hexagonal Zr4GaC3 in No. 194 by r²SCAN -> highest mode slope 3.8 cm-1/GPa, highest mode Gruneisen parameter 1.01, least Gruneisen parameter of modes from 50 cm-1 1.0, bulk modulus 168 GPa
orthorhombic lanthanum scandate by r²SCAN -> highest mode slope 6.2 cm-1/GPa, highest mode Gruneisen parameter 1.54, least Gruneisen parameter of modes from 50 cm-1 -0.06, bulk modulus 167 GPa
Ca2Fe2O5 in Pnma by r2SCAN+U -> highest mode slope 5.8 cm-1/GPa, highest mode Gruneisen parameter 1.09, least Gruneisen parameter of modes from 50 cm-1 -0.4, bulk modulus 138 GPa
hcp Hf in P63/mmc by r²SCAN -> highest mode slope 3.5 cm-1/GPa, highest mode Gruneisen parameter 4.20, least Gruneisen parameter of modes from 50 cm-1 0.1, bulk modulus 111 GPa; vs experiment: bulk modulus 108.5 GPa (polycrystal average from elastic constants)
rhombohedral ZrTaC2 in No. 166 by r²SCAN -> highest mode slope 3.0 cm-1/GPa, highest mode Gruneisen parameter 1.23, least Gruneisen parameter of modes from 50 cm-1 1.23, bulk modulus 283 GPa
rhombohedral Er2Rh3Si in No. 166 by r²SCAN -> highest mode slope 5.7 cm-1/GPa, highest mode Gruneisen parameter 2.59, least Gruneisen parameter of modes from 50 cm-1 0.8, bulk modulus 160 GPa
BaGe7P12 in R-3 by r²SCAN -> highest mode slope 4.6 cm-1/GPa, highest mode Gruneisen parameter 0.52, least Gruneisen parameter of modes from 50 cm-1 0.2, bulk modulus 50 GPa
monoclinic BaV4O9 in No. 13 by r2SCAN+U -> highest mode slope 5.2 cm-1/GPa, highest mode Gruneisen parameter 0.41, least Gruneisen parameter of modes from 50 cm-1 0.1, bulk modulus 78 GPa
monoclinic La2N2S in No. 15 by r²SCAN -> highest mode slope 6.4 cm-1/GPa, highest mode Gruneisen parameter 0.54, least Gruneisen parameter of modes from 50 cm-1 0.54, bulk modulus 90 GPa
orthorhombic copper thiophosphate in No. 31 by r²SCAN -> highest mode slope 7.0 cm-1/GPa, highest mode Gruneisen parameter 1.24, least Gruneisen parameter of modes from 50 cm-1 -0.1, bulk modulus 88 GPa
Fe9Co7 in Pm-3m by r²SCAN -> highest mode slope 3.3 cm-1/GPa, highest mode Gruneisen parameter 2.08, least Gruneisen parameter of modes from 50 cm-1 0.97, bulk modulus 203 GPa
tetragonal strontium gallium tantalate in No. 87 by r²SCAN -> highest mode slope 6.0 cm-1/GPa, highest mode Gruneisen parameter 1.27, least Gruneisen parameter of modes from 50 cm-1 0.74, bulk modulus 180 GPa
rhombohedral CuFe2Rh3S8 in No. 160 by r²SCAN -> highest mode slope 6.0 cm-1/GPa, highest mode Gruneisen parameter 1.54, least Gruneisen parameter of modes from 50 cm-1 -0.1, bulk modulus 105 GPa
beta-Ca3Al2N4 by r²SCAN -> highest mode slope 7.0 cm-1/GPa, highest mode Gruneisen parameter 1.11, least Gruneisen parameter of modes from 50 cm-1 0.57, bulk modulus 120 GPa
cubic VPt3 in No. 221 by r²SCAN -> highest mode slope 2.3 cm-1/GPa, highest mode Gruneisen parameter 3.04, least Gruneisen parameter of modes from 50 cm-1 2.36, bulk modulus 249 GPa
tetragonal KCu4S3 in No. 123 by r²SCAN -> highest mode slope 5.6 cm-1/GPa, highest mode Gruneisen parameter 1.01, least Gruneisen parameter of modes from 50 cm-1 0.91, bulk modulus 52 GPa